Computed values

Calculations on Zn8BN (P3m1) with r²SCAN yield a ratio of the second-greatest to the greatest of the three principal plasma energies of 1.
With r²SCAN, we obtain for NaGe (P4/mmm) a ratio of the second-greatest to the greatest of the three principal plasma energies of 1.